Simulation summary

orthorhombic CaMgOS (0 1 0) in Pca21, CaS-terminated, with MgO beneath / DFT (r2SCAN) / half the trace of the surface stress tensor (tensile positive): 1.2 N/m
tetragonal Tm2Au2In (2 0 1) in P4/mbm, Au-terminated, with Tm beneath / DFT (r2SCAN) / half the trace of the surface stress tensor (tensile positive): 0.8 N/m
tetragonal MnGaGe (1 0 0) in P4/nmm, MnGaGe-terminated, with MnGaGe beneath / DFT (r2SCAN) / half the trace of the surface stress tensor (tensile positive): 1.0 N/m
tetragonal PtCu4 (1 2 1) in I4/m, PtCu4-terminated, with PtCu4 beneath / DFT (r2SCAN) / half the trace of the surface stress tensor (tensile positive): 2.3 N/m
trigonal BaMn2F6 (10-10) in P-31m, terminated by 2 F, with Mn beneath / r2SCAN+U / half the trace of the surface stress tensor (tensile positive): 0.2 N/m
DyCoC in P42/mmc, (101) surface, ending in half a plane of Co over Dy / DFT (r2SCAN) / half the trace of the surface stress tensor (tensile positive): 2.0 N/m
CrGa4 in Im-3m, (100) surface, ending in half a plane of Cr over 4 Ga / DFT (r2SCAN) / half the trace of the surface stress tensor (tensile positive): 0.5 N/m
monoclinic FeNi2 (1 0 0) in C2/m, FeNi-terminated, with 2 Ni beneath / DFT (r2SCAN) / half the trace of the surface stress tensor (tensile positive): 1.2 N/m
triclinic Ba2NdMoO6 (1 -1 1) in P-1, O-terminated, with O and O beneath / r2SCAN+U (remark: 4f levels left out) / half the trace of the surface stress tensor (tensile positive): 0.4 N/m
Eu2CdAs2 in Cmc21, (010) surface, ending in Eu over As / r2SCAN+rVV10 / half the trace of the surface stress tensor (tensile positive): 0.0 N/m